{"formula": "Ba₂CoPO₆", "sg": "Fm3̄m", "xc": "PBEsol", "remark": "doubtful: the cell is unstable against strain in DFT", "c11 [GPa]": 28.29, "c12 [GPa]": 219.8, "c44 [GPa]": 124.9}
{"formula": "Ca₂PH", "sg": "P3̄m1", "xc": "PET-MAD-S 1.6 (machine-learned potential)", "remark": "doubtful: the cell is unstable against strain in DFT", "c11 [GPa]": 74.27, "c12 [GPa]": 13.17, "c13 [GPa]": -1.17, "c33 [GPa]": 71.47, "c44 [GPa]": 0.92}
{"formula": "SrMgO2", "sg": "P4/nmm", "xc": "PBEsol", "remark": "doubtful: the cell is unstable against strain in DFT", "c11 [GPa]": -1224, "c12 [GPa]": 1507, "c13 [GPa]": 38.02, "c33 [GPa]": 197.3, "c44 [GPa]": 46.45}
{"formula": "barium chromate", "sg": "Pnma", "xc": "HSE06", "remark": "from a calculation that gave no moduli", "c11 [GPa]": 83.0, "c12 [GPa]": 39.6, "c13 [GPa]": 40.8, "c33 [GPa]": 97.8, "c44 [GPa]": -3.6, "c66 [GPa]": 12.7}